First-principles data

Interstitial H next to interstitial O in monoclinic HfO2 (P21/c) was studied in PBE0, where its transition level above valence band (+1/-1) equals 2.43 eV and its transition level above valence band (-1/-3) equals 5.04 eV.
Within r2SCAN with HSE06 band edges, F on O's site in LaB3O6 (C2/c) (site 8f at 0.2 0.42 0.5) is found to have a transition level above valence band (+1/-1) of 5.01 eV and a transition level below conduction band (+1/-1) of 2.38 eV.
Within DFT-HSE06, Vac_Ga in CaGa2Se4 (calcium selenogallate) (I422) is found to have a transition level above valence band (-2/-3) of 1.51 eV and a transition level below conduction band (-2/-3) of 1.12 eV.
Cl on C's site next to Sc on Si's site in 4H-SiC (P63mc) was studied in DFT-r2SCAN, where its transition level above valence band (+2/+1) equals 1.75 eV, its transition level above valence band (+1/0) equals 2.24 eV, its transition level above valence band (0/-1) equals 2.46 eV and its transition level above valence band (-1/-2) equals 2.62 eV.
Within r2SCAN with HSE06 band edges, Y_Sr in Sr2YAg5S6 (C2/m) (remark: further charges may be stable) is found to have a transition level above valence band (+1/0) of 2.26 eV and a transition level below conduction band (+1/0) of 0.03 eV.
Within r2SCAN with HSE06 band edges, Li_Hg in CuHg2GaS4 (I-4) (site 2c at 0 0.5 0.25) is found to have a transition level above valence band (0/-1) of 0.02 eV and a transition level below conduction band (0/-1) of 0.95 eV.
Ti_Ta in Ba2LaTaO6 (P21/c) was studied in r2SCAN with HSE06 band edges (remark: further charges may be stable), where its transition level above valence band (-1/-2) equals 4.96 eV and its transition level below conduction band (-1/-2) equals 0.13 eV.
N on C's site in T2-MgAl2C2 (P-3m1) was studied in r2SCAN with HSE06 band edges, where its transition level above valence band (+1/0) equals 2.48 eV and its transition level below conduction band (+1/0) equals 0.01 eV.
Within r2SCAN with HSE06 band edges, Vac_S in AgHg2AlS4 (I-42m) (remark: further charges may be stable) is found to have a transition level above valence band (+2/0) of 0.85 eV and a transition level below conduction band (+2/0) of 0.72 eV.
Ti_Mg in BaMg3TiN4 (Cm) (site 2a at 0.65 0 0.83) was studied in DFT-HSE06, where its transition level above valence band (+2/+1) equals 2.60 eV and its transition level below conduction band (+2/+1) equals 0.73 eV.
Within DFT-HSE06, B on O's site in B-Ta2O5 (C2/c) (site 8f at 0.11 0.45 0.97) is found to have a transition level above valence band (+3/0) of 4.13 eV and a transition level below conduction band (+3/0) of 0.58 eV.
Sn on Sb's site in stibioclaudetite (SbAsO3) (P21/c) was studied in DFT-HSE06, where its transition level above valence band (+1/0) equals 1.21 eV, its transition level below conduction band (+1/0) equals 3.29 eV, its transition level above valence band (0/-1) equals 1.67 eV and its transition level below conduction band (0/-1) equals 2.83 eV.